orthorhombic CsPbBr3 [Pnma] / HSE06+D3 / calculated band gap E$_{g}$ 2.65 eV
Cs$_{3}$RhH$_{6}$ [Fm-3m] / r²SCAN / number of electrons in occupied 5p states per Cs atom 6.0 / centre of gravity of the occupied Cs 5p states with respect to the top of the valence band -8.37 eV / number of electrons in occupied 4d states per Rh atom 8.3 / centre of gravity of the occupied Rh 4d states with respect to the top of the valence band -0.85 eV / number of electrons in occupied 1s states per H atom 1.3 / centre of gravity of the occupied H 1s states with respect to the top of the valence band -1.86 eV
Ti$_{3}$Cu$_{2}$O [P4$_{1}$32] / PBEsol / V/N 12.2 A^3/atom
Zr$_{4}$O [R-3] / PBEsol / near-Fermi-level density of states (DOS, window half-width ≈ 0.4 eV) 0.698 states/eV per atom
C$_{12}$H$_{12}$FeN$_{10}$O$_{2}$ [P2$_{1}$/c] / HSE06 / calculated direct gap E$_{g}$^dir 2.94 eV / calculated band gap including spin-orbit coupling 2.93 eV
RbMn(SO$_{4}$)$_{2}$ [C2/m] / r2SCAN+U / mean atomic spin moment of manganese including its induced spin density 4 μB
Fe$_{2}$Ni$_{8}$Ge [C2/m] / r²SCAN / plasma frequency ω$_{p}$ 4.83 eV / RMS Fermi velocity 3.79 ×10⁵ m/s / λ × ρ$_{0}$ 10.7 ×10⁻¹⁶ Ω m² / lowest Drude plasma frequency 4.54 eV / ħω_p (max) 5.20 eV / resistivity–mean free path product along the best axis 8.38 ×10⁻¹⁶ Ω m²
beta-HgCrO$_{4}$, conduction-band electrons / HSE06 + spin-orbit coupling / Seebeck coefficient S at T = 300 K and doping concentration 1e+18 cm⁻³ -594 uV/K / Seebeck coefficient S at T = 300 K and doping concentration 1e+19 cm⁻³ -397 uV/K / Seebeck coefficient S at T = 300 K and doping concentration 1e+20 cm⁻³ -204 uV/K / Seebeck coefficient S at T = 300 K and doping concentration 1e+21 cm⁻³ -60 uV/K
AlInAs$_{2}$(100) [zincblende (110)]/GaAs(110) interface / r2SCAN+rVV10 / ideal work of adhesion 1.78 J/m² / shortest interfacial contact distance 2.43 Å / interfacial dipole step Δ$_{dip}$ 0.01 eV
cotunnite HfO2 [Pnma], N on O's site, site 4c at 0.48 0.25 0.84 / r2SCAN with HSE06 band edges (remark: further charges may be stable) / emission FWHM at 300 K for electron capture in charge state 0 0.69 eV
Cs$_{4}$AuHCl$_{2}$ [P2/m], Se incorporated on the Cl sublattice (SeCl) (site 1 of 2), 1 out of 8 / r²SCAN (remark: doubtful) / highest spin magnetic moment among all atomic sites 0.786 μB
CsAlSeS [Ama2] / MVS / calculated band gap E$_{g}$ 4.21 eV
WSe$_{2}$ [P6$_{3}$/mmc], Mn at an interstitial site ($\mathrm{Mn_{i}}$) / r2SCAN+rVV10, against HSE06's band edges (remark: relaxed again to a volume 9% larger than its try's) / donor ionisation energy (E$_{C}$ − E$_{D}$) 0.42 eV / E$_{A}$ − E$_{V}$ 1.40 eV / deepest defect level measured from the nearest band edge 0.42 eV
Na2CaP4O12 [P4/nbm], holes / HSE06 + spin-orbit coupling / Seebeck coefficient S at T = 300 K and doping concentration 1e+18 cm⁻³ 560 uV/K / Seebeck coefficient S at T = 300 K and doping concentration 1e+19 cm⁻³ 363 uV/K / Seebeck coefficient S at T = 300 K and doping concentration 1e+20 cm⁻³ 177 uV/K
Y3Re2O10 [C2/m] / r2SCAN shifted to the HSE06 gap / calculated excess of the optical onset over the energy gap 0.20 eV / direct absorption onset at α = 10 μm⁻¹ 1.47 eV / theoretical maximum power conversion efficiency of a 0.5 μm thick solar cell from direct absorption 20.5 %
Ni5(TeO3)4Br2 [C2/c] / r2SCAN+U+rVV10 shifted to the HSE06 gap / n(589 nm) at 61° from the a axis 2.07 / n (E ∥ b, λ = 589 nm) 2.17 / n (λ = 589 nm, E at 26° to c) 2.18